Calculated properties

[HSE] SnMg₂GeO₆ in R3: unit cell volume (hexagonal axes) = 312.9 Å³, number of formula units Z = 3
[MACE-MPA-0+D3(BJ) (machine-learned potential)] CSbO₃ in R3̄m: unit cell volume (hexagonal axes) = 415.6 Å³, number of formula units Z = 6, volume per atom = 13.85 Å³